DFT results

Cs2KMoCl6 in Fm-3m
functional: r²SCAN+U+rVV10
energy above hull: 0.0 meV/atom
density: 3.28 g/cm³

MnRbSe2 in I-4m2
functional: r²SCAN+rVV10
wavelength (dip in reflectance): 630 nm
reflectance (dip in reflectance): 5 %